Simulation summary

[r²SCAN] La1 Zn2 in Imma, orthorhombic: highest phonon frequency = 173 cm-1, mean phonon frequency = 110 cm-1, Debye temperature of the mean phonon frequency = 210 K, widest phonon gap = 0 cm-1, zero point energy = 20.4 meV/atom, isochoric specific heat at 298 K = 0.270 J/(g K)
[r²SCAN] ZrRuTe in F-43m: highest phonon frequency = 267 cm-1, highest longitudinal phonon frequency at gamma = 267 cm-1, mean phonon frequency = 168 cm-1, Debye temperature of the mean phonon frequency = 322 K, widest phonon gap = 0 cm-1, zero point energy = 31.3 meV/atom
[r2SCAN+rVV10] zinc metaarsenite (ZnAs2O4) in P21/c, monoclinic: highest phonon frequency = 803 cm-1, mean phonon frequency = 347 cm-1, Debye temperature of the mean phonon frequency = 667 K, widest phonon gap = 80 cm-1, zero point energy = 64.6 meV/atom, isochoric specific heat at 298 K = 0.480 J/(g K)
[r2SCAN+U] Ag1 Co2 Cu1 F8 in Cmmm, orthorhombic (remark: has imaginary modes; may be too low, without LO-TO splitting): highest phonon frequency = 502 cm-1
[r2SCAN+rVV10] Br2 F8 K1 in C2/m, monoclinic (remark: has imaginary modes; may be too low, without LO-TO splitting): highest phonon frequency = 607 cm-1
[r2SCAN+rVV10] Cd2 K1 P2 Rb1 in P-3m1, trigonal: highest phonon frequency = 320 cm-1, highest longitudinal phonon frequency at gamma = 319 cm-1, mean phonon frequency = 139 cm-1, Debye temperature of the mean phonon frequency = 266 K, widest phonon gap = 100 cm-1, zero point energy = 25.8 meV/atom
[r²SCAN] Ca2 N4 Sr1 W1 in Pmn21, orthorhombic: highest phonon frequency = 902 cm-1, highest longitudinal phonon frequency at gamma = 894 cm-1, mean phonon frequency = 344 cm-1, Debye temperature of the mean phonon frequency = 660 K, widest phonon gap = 136 cm-1, zero point energy = 63.9 meV/atom
[r2SCAN+U] MgTi2VO6 in R3: highest phonon frequency = 719 cm-1, highest longitudinal phonon frequency at gamma = 714 cm-1, mean phonon frequency = 385 cm-1, Debye temperature of the mean phonon frequency = 738 K, widest phonon gap = 32 cm-1, zero point energy = 71.5 meV/atom
[r²SCAN] Ag4 Cu3 F10 in I4/mmm, tetragonal (remark: has imaginary modes; may be too low, without LO-TO splitting): highest phonon frequency = 489 cm-1
[r²SCAN] TlBF4 in Pnma: highest phonon frequency = 1152 cm-1, highest longitudinal phonon frequency at gamma = 1152 cm-1, mean phonon frequency = 376 cm-1, Debye temperature of the mean phonon frequency = 720 K, widest phonon gap = 238 cm-1, zero point energy = 69.8 meV/atom
[r²SCAN] Ge1 O1 S1 Sr1 in Pbcm, orthorhombic: highest phonon frequency = 647 cm-1, highest longitudinal phonon frequency at gamma = 647 cm-1, mean phonon frequency = 226 cm-1, Debye temperature of the mean phonon frequency = 433 K, widest phonon gap = 16 cm-1, zero point energy = 41.9 meV/atom
[r²SCAN] ZrP2S6 in P42/m: highest phonon frequency = 633 cm-1, mean phonon frequency = 273 cm-1, Debye temperature of the mean phonon frequency = 524 K, widest phonon gap = 75 cm-1, zero point energy = 50.8 meV/atom, isochoric specific heat at 298 K = 0.546 J/(g K)
[r2SCAN+rVV10] S3 Se1 Sr4 in C2/m, monoclinic: highest phonon frequency = 279 cm-1, highest longitudinal phonon frequency at gamma = 279 cm-1, mean phonon frequency = 152 cm-1, Debye temperature of the mean phonon frequency = 291 K, widest phonon gap = 7 cm-1, zero point energy = 28.2 meV/atom
[r²SCAN] Cu3 Ho2 Rb1 S5 in Cmcm, orthorhombic: highest phonon frequency = 350 cm-1, highest longitudinal phonon frequency at gamma = 350 cm-1, mean phonon frequency = 166 cm-1, Debye temperature of the mean phonon frequency = 319 K, widest phonon gap = 35 cm-1, zero point energy = 30.9 meV/atom
[r2SCAN+rVV10] C6H4MoN6O8Zn2 in I-42m: highest phonon frequency = 3245 cm-1, mean phonon frequency = 776 cm-1, Debye temperature of the mean phonon frequency = 1489 K, widest phonon gap = 1680 cm-1, zero point energy = 144.4 meV/atom, isochoric specific heat at 298 K = 0.675 J/(g K)
[r²SCAN] Mg1 N4 W1 Zn2 in I-42m, tetragonal: highest phonon frequency = 901 cm-1, mean phonon frequency = 386 cm-1, Debye temperature of the mean phonon frequency = 740 K, widest phonon gap = 133 cm-1, zero point energy = 71.8 meV/atom, isochoric specific heat at 298 K = 0.372 J/(g K)
[r2SCAN+rVV10] thallium antimony telluride (TlSbTe2) in R-3m, rhombohedral (remark: may be too low, without LO-TO splitting): highest phonon frequency = 158 cm-1
[r2SCAN+rVV10] Ga4 Hg1 Sb4 Te1 in R3m, rhombohedral (remark: may be too low, without LO-TO splitting): highest phonon frequency = 229 cm-1
[r2SCAN+rVV10] KAuSe2 in P4/mbm: highest phonon frequency = 243 cm-1, highest longitudinal phonon frequency at gamma = 243 cm-1, mean phonon frequency = 127 cm-1, Debye temperature of the mean phonon frequency = 244 K, widest phonon gap = 20 cm-1, zero point energy = 23.7 meV/atom
[r²SCAN] BaRhTeO6 in P312: highest phonon frequency = 698 cm-1, mean phonon frequency = 364 cm-1, Debye temperature of the mean phonon frequency = 698 K, widest phonon gap = 85 cm-1, zero point energy = 67.7 meV/atom, isochoric specific heat at 298 K = 0.364 J/(g K)
[r2SCAN+rVV10] Mo3 Se6 Te2 W1 in P3m1, trigonal: highest phonon frequency = 350 cm-1, mean phonon frequency = 188 cm-1, Debye temperature of the mean phonon frequency = 360 K, widest phonon gap = 0 cm-1, zero point energy = 34.9 meV/atom, isochoric specific heat at 298 K = 0.231 J/(g K)
[r²SCAN] O6 Rh1 Sr4 in R-3c, rhombohedral (remark: may be too low, without LO-TO splitting): highest phonon frequency = 568 cm-1
[r2SCAN+rVV10] Ac2 Cl1 I2 N1 in Ibam, orthorhombic: highest phonon frequency = 518 cm-1, mean phonon frequency = 155 cm-1, Debye temperature of the mean phonon frequency = 296 K, widest phonon gap = 80 cm-1, zero point energy = 28.7 meV/atom, isochoric specific heat at 298 K = 0.184 J/(g K)
[r²SCAN] calcium nitride bromide (Ca2NBr) in R-3m, rhombohedral: highest phonon frequency = 502 cm-1, highest longitudinal phonon frequency at gamma = 501 cm-1, mean phonon frequency = 219 cm-1, Debye temperature of the mean phonon frequency = 421 K, widest phonon gap = 0 cm-1, zero point energy = 40.8 meV/atom